Simulation summary

Formula  Symmetry  Method  Largest local moment [μ_B]  J_s [T]  E(lowest non-FM order) − E(FM) [meV per magnetic atom]
FeLaO₅Sn  Pbam  r2SCAN+U+rVV10  3.89  0.00  -6
O₅Ti₃  Cc  r2SCAN+U  0.68  0.00  -5